formula  space group  case  method  electron-phonon coupling parameter  electronic mean free path ℓ at room temperature [nm]
InTi2C MAX phase  -  biaxial ε∥ = +3.6%, (10-10) plane  PBEsol  0.138  15.73
ordered Hf0.5Zr0.5B2  Pmmm  superlattice period 1 + 1  r2SCAN  0.130  45.88
ordered Zr0.25Hf0.75C  Pmmm  -  r2SCAN  0.192  22.60
GaPdY2  Amm2  -  r2SCAN  0.659  2.523
CaYPtGa  Amm2  -  r2SCAN  0.483  3.550
WMoIrRu  Pmmm  -  r2SCAN  0.599  6.546